| Formula | Functional | VB spin splitting [meV] | Magnitude of the conduction-band spin splitting [meV] |
|---|---|---|---|
| 36H-SiC | r²SCAN with spin–orbit coupling | 0.00 | 0.00 |